[r2SCAN with HSE06 band edges] monoclinic Ba2WO3F4 (Cc, #9), O antisite on the F site (O_F), site 4a at 0.19 0.08 0.89: number of unpaired electrons (q = +2) = 1, number of unpaired electrons (q = +1) = 0.00, number of unpaired electrons (q = 0) = 1, number of unpaired electrons (q = -1) = 0.00
[r2SCAN with HSE06 band edges] clinopyroxene CaMgSi2O6, Mn incorporated on the Mg sublattice (Mn_Mg): number of unpaired electrons (q = +2) = 3, number of unpaired electrons (q = +1) = 4, number of unpaired electrons (q = 0) = 5
[r2SCAN with HSE06 band edges] β-BaZrF6, Ba self-interstitial (Ba_i) (remark: further charges may be stable): number of unpaired electrons (q = +2) = 0.00, number of unpaired electrons (q = +1) = 1
[r2SCAN with HSE06 band edges] triclinic Na4PbO4 (P-1, #2), N incorporated on the O sublattice (N_O), site 2i at 0.34 0.35 0.97: number of unpaired electrons (q = +2) = 1, number of unpaired electrons (q = +1) = 2, number of unpaired electrons (q = 0) = 1
[r2SCAN with HSE06 band edges] triclinic Mg4ZrN4 (P-1, #2), Al incorporated on the Zr sublattice (Al_Zr): number of unpaired electrons (q = +2) = 1, number of unpaired electrons (q = +1) = 0.00, number of unpaired electrons (q = 0) = 1, number of unpaired electrons (q = -1) = 0.00
[r2SCAN+rVV10 with HSE06 band edges] cubic ordered Cd0.75Zn0.25Te (P-43m, #215), Zn-site vacancy (V_Zn) (remark: further charges may be stable): number of unpaired electrons (q = -1) = 1, number of unpaired electrons (q = -2) = 0.00
[r2SCAN with HSE06 band edges] anhydrite (CaSO4), Cu interstitial defect (Cu_i) (remark: further charges may be stable): number of unpaired electrons (q = +2) = 1, number of unpaired electrons (q = +1) = 0.00, number of unpaired electrons (q = -1) = 0.00
[r2SCAN+rVV10 with HSE06 band edges] alpha-ZrI2, O incorporated on the I sublattice (O_I), site 2e at 0.95 0.25 0.65 (remark: further charges may be stable): number of unpaired electrons (q = +1) = 0.00, number of unpaired electrons (q = 0) = 1
[r2SCAN with HSE06 band edges] monoclinic Li3NbO4 (P2/c, #13), Li antisite on the Nb site (Li_Nb): number of unpaired electrons (q = -3) = 1, number of unpaired electrons (q = -4) = 0.00
[r2SCAN with HSE06 band edges] brownmillerite-type Ca2Al2O5, La incorporated on the Ca sublattice (La_Ca) (remark: further charges may be stable): number of unpaired electrons (q = +1) = 0.00, number of unpaired electrons (q = 0) = 1
[r2SCAN with HSE06 band edges] γ-Ba4Ta2O9 (P63/m, #176), Cl incorporated on the O sublattice (Cl_O), site 12i at 0.11 0.36 0.61 (remark: further charges may be stable): number of unpaired electrons (q = +1) = 0.00, number of unpaired electrons (q = 0) = 1, number of unpaired electrons (q = -1) = 0.00
[r2SCAN+rVV10 with HSE06 band edges] monoclinic AsP (C2/m, #12), Si incorporated on the P sublattice (Si_P) (remark: further charges may be stable): number of unpaired electrons (q = +1) = 0.00, number of unpaired electrons (q = 0) = 1
[r2SCAN with HSE06 band edges] orthorhombic Ba3Sc(CO3)F7 (Cmcm, #63), O-site vacancy (V_O), site 8g at 0.1 0.59 0.25 (remark: further charges may be stable): number of unpaired electrons (q = +2) = 0.00, number of unpaired electrons (q = +1) = 1, number of unpaired electrons (q = 0) = 0.00, number of unpaired electrons (q = -1) = 1, number of unpaired electrons (q = -2) = 0.00
[r2SCAN with HSE06 band edges] monoclinic AlNbO4 (C2/m, #12), Mg incorporated on the Al sublattice (Mg_Al) (remark: further charges may be stable): number of unpaired electrons (q = 0) = 1, number of unpaired electrons (q = -1) = 0.00
[r2SCAN with HSE06 band edges] tetragonal Cu2BeSiS4 (I-42m, #121), Cr incorporated on the Cu sublattice (Cr_Cu) (remark: further charges may be stable): number of unpaired electrons (q = +2) = 3, number of unpaired electrons (q = +1) = 4, number of unpaired electrons (q = 0) = 5, number of unpaired electrons (q = -2) = 3
[r2SCAN with HSE06 band edges] triclinic SrZr(PO4)2 (P-1, #2), Zr self-interstitial (Zr_i): number of unpaired electrons (q = +4) = 0.00, number of unpaired electrons (q = +3) = 1, number of unpaired electrons (q = +2) = 0.00, number of unpaired electrons (q = +1) = 1, number of unpaired electrons (q = -1) = 1